DFT results

Calculations on Ni(NH2SO3)2·4H2O (P-1, no. 2) with r²SCAN+U+rVV10 yield a unit cell volume (Z = 1) of 237.3 Å³.
Calculations on CoAuInSb (P-1) with r2SCAN yield a unit cell volume of 314.9 Å³ and a number of formula units Z of 4.
Calculations on Li5MgSnBi (R3m, no. 160) with HSE06 yield a unit cell volume (hexagonal axes, Z = 3) of 456.2 Å³.
With r2SCAN, we obtain for SrRhGe2Si (I4mm, no. 107) a unit cell volume (Z = 2) of 194.4 Å³.
With PET-OMat-S (machine-learned potential), we obtain for LiZn2 (P6/mmm, no. 191) a unit cell volume of 46.09 Å³ and a number of atoms in the cell of 3.
With PBEsol, we obtain for Ti3Co3SnSi2 (P-62m, no. 189) a unit cell volume of 123.6 Å³ and a number of atoms in the cell of 9.
Calculations on MgCu2TiTe4 (Pmm2, no. 25) with PBEsol yield a unit cell volume (Z = 1) of 224.7 Å³.
Calculations on Ba2WTiO6 (Fm-3m, no. 225) with PET-OMat-S (machine-learned potential) yield a unit cell volume of 549.2 Å³ and a number of atoms in the cell of 40.
With CHGNet 0.3.0 (machine-learned potential), we obtain for BaVAs2O8 (C2/m, no. 12) a unit cell volume of 364.0 Å³ and a number of formula units Z of 2.
With optB88-vdW, we obtain for NbReS2Se2 (R3m, no. 160) a unit cell volume (hexagonal axes) of 360.7 Å³ and a number of atoms in the cell of 18.
With PBEsol+D3(BJ), we obtain for BaSiN2 (I-42d, no. 122) a unit cell volume of 225.4 Å³ and a number of formula units Z of 4.
With r2SCAN, we obtain for Cs4MgZnO4 (I222, no. 23) a unit cell volume of 457.2 Å³ and a number of formula units Z of 2.
With PET-MAD-S 1.6 (machine-learned potential), we obtain for SnBi2S2Te2 (I-4m2, no. 119) a unit cell volume (14 atoms) of 417.1 Å³.
Calculations on Hf3ZrPd2 (P4mm, no. 99) with mBEEF yield a unit cell volume of 114.1 Å³, a number of formula units Z of 1 and a volume per atom of 19.01 Å³.
Calculations on LiSrNb2O6 (Cmmm, no. 65) with r2SCAN yield a unit cell volume of 248.6 Å³ and a number of formula units Z of 2.
With OFR2, we obtain for Tl3BiTe4 (I4/mmm, no. 139) a unit cell volume of 518.0 Å³ and a number of formula units Z of 2.